DFT results

compound  space group  case  functional  remark  result
Al3Sc (111) coating on Mg-ended cubic perovskite-type KMgF3 (001)  -  -  r2SCAN+rVV10  this method failed a lab check: a work of adhesion's change between two substrates  work of separation 0.54 J/m²; work of adhesion (at most twice the metal's surface energy) 0.54 J/m²; contact angle 130 degrees
Rb4PaNp3O12  C2/m  -  r²SCAN  -  volume 16.4 Å³ per atom
PdIr2F9  P321  temp. 300 K  r²SCAN  -  lattice thermal conductivity 3.9 W/(m K); isotopically pure lattice thermal conductivity 3.9 W/(m K); lattice thermal conductivity in 100 nm grains 2.8 W/(m K); lattice thermal diffusivity 1.5 mm²/s; isochoric heat capacity 2.54 MJ/(m³ K); heat capacity weighted anharmonic linewidth percent of frequency 4.3
SrLaCuTe3  Cmcm  -  r2SCAN+rVV10  has imaginary modes  most imaginary phonon frequency -17 cm-1; highest phonon frequency 175 cm-1; highest longitudinal phonon frequency at gamma 175 cm-1